When RbSnCl3 in P21/c is calculated with r2SCAN+rVV10, the volume of the conventional unit cell (20 atoms) is 613.4 Å³. We ran DFT-PBEsol on cubic CaF₃Ni in Pm-3m, No. 221 and found that its volume of the unit cell is 66.04 Å³, its number of atoms in the cell is 5 and its volume per atom is 13.21 Å³. We ran MACE-MPA-0+D3(BJ) (machine-learned potential) on trigonal Ga₃InS₃Te in P3m1, No. 156 and found that its conventional cell volume is 202.0 Å³ and its number of formula units Z is 1. We ran DFT-r2SCAN on tetragonal Cl₂F₃Li₅ in P4/nmm, No. 129 and found that its volume of the unit cell is 246.2 Å³, its number of atoms in the cell is 20 and its volume per atom is 12.31 Å³. When tetragonal AuCd₂In₂Ru in P4/mmm, No. 123 is calculated with DFT-HSE06, the volume of the conventional unit cell is 540.2 Å³ and the number of formula units Z is 4. We ran DFT (LDA) on tetragonal AlZn in I4₁/amd, No. 141 and found that its unit-cell volume is 118.1 Å³ and its number of atoms in the cell is 8. We ran PET-OMat-S (machine-learned potential) on rhombohedral Bi₂FeO₆Sc in R3, No. 146 and found that its volume of the unit cell (hexagonal axes, 30 atoms) is 403.9 Å³. When monoclinic Al₃Ti₂ in C2/m, No. 12 is calculated with SevenNet-l3i5 (machine-learned potential) (remark: doubtful: it relaxed to a cell whose proportions differ from the given one's by over 8%), the unit-cell volume is 159.6 Å³ and the number of formula units Z is 2. We ran rev-vdW-DF2 on trigonal ReS₂Se₄V₂ in P3m1, No. 156 and found that its cell volume is 179.1 Å³ and its number of atoms in the cell is 9. We ran DFT-r2SCAN on tetragonal Mn₃Nb₂Ti in P4/mmm, No. 123 and found that its unit cell volume (6 atoms) is 83.18 Å³ and its volume per atom is 13.86 Å³. We ran rev-vdW-DF2 on triclinic Au₇Cs₃ in P-1, No. 2 and found that its unit cell volume is 299.3 Å³, its number of formula units Z is 1 and its volume per atom is 29.93 Å³. We ran DFT-PBEsol on cubic indium mononitride in F-43m, No. 216 and found that its unit cell volume (8 atoms) is 124.2 Å³. We ran DFT-PBE on tetragonal Ge₄NbW in P4/mmm, No. 123 and found that its conventional cell volume (6 atoms) is 96.70 Å³. When Sr2IrPtN2 in Pmmm is calculated with DFT (LDA), the cell volume (Z = 1) is 106.1 Å³. When tetragonal Fe₂Hf₂In in P4/mbm, No. 127 is calculated with DFT-PBEsol, the unit cell volume is 165.6 Å³ and the number of atoms in the cell is 10. We ran DFT-r2SCAN on tetragonal ClNa₃O₄W in P4/nmm, No. 129 and found that its unit cell volume (18 atoms) is 296.1 Å³. We ran rev-vdW-DF2 on rhombohedral trifluoroarsine in R3m, No. 160 and found that its cell volume V (hexagonal axes, 12 atoms) is 208.3 Å³. When monoclinic GaInO₃ in Cm, No. 8 is calculated with SevenNet-l3i5 (machine-learned potential), the cell volume V (20 atoms) is 249.7 Å³. We ran PET-OMat-S (machine-learned potential) on orthorhombic AlB₃P₄ in Amm2, No. 38 and found that its conventional cell volume (16 atoms) is 224.2 Å³. When MnTe2 in Pa-3 is calculated with SevenNet-0 (machine-learned potential), the unit cell volume (Z = 4) is 312.4 Å³. We ran MACE-MPA-0 (machine-learned potential) on tetragonal Ge₂O₆TiZr in P4mm, No. 99 and found that its unit cell volume (10 atoms) is 135.8 Å³. When orthorhombic IrPtScZn in Pmmm, No. 47 is calculated with DFT-r2SCAN, the unit cell volume is 60.84 Å³ and the number of formula units Z is 1. When YPdGa2 in R-3m is calculated with DFT-PBEsol, the unit-cell volume (hexagonal axes) is 225.1 Å³, the number of atoms in the cell is 12 and the volume per atom is 18.76 Å³. We ran WC on orthorhombic ordered PbS₀.₅Se₀.₅ in Pmm2, No. 25 (remark: doubtful) and found that its unit cell volume is 110.6 Å³ and its number of atoms in the cell is 4.